r²SCAN gives Rh6TiV (P4/mmm) a colour CIELAB (L*) of 87, a colour CIELAB (a*) of 0.00, a colour CIELAB (b*) of -2 and a colour CIELAB (C*) of 2. r²SCAN predicts that Pd3Zn2In2 (C2/m) has a colour CIELAB (L*) of 79, a colour CIELAB (a*) of 7, a colour CIELAB (b*) of 13 and a colour CIELAB (C*) of 15. r²SCAN gives Nb2V3Si (P63/mmc) a colour CIELAB (L*) of 81, a colour CIELAB (a*) of 3, a colour CIELAB (b*) of 2 and a colour CIELAB (C*) of 3. r²SCAN predicts that TaW8 (I4/mmm) has a colour CIELAB (L*) of 79, a colour CIELAB (a*) of 1, a colour CIELAB (b*) of 3 and a colour CIELAB (C*) of 3.